First-principles data

| Formula | Symmetry | Method | Volume [Å³ per atom] |
|---|---|---|---|
| Cu2CdSnS2Se2 | Fmm2, #42 | HISS | 23 |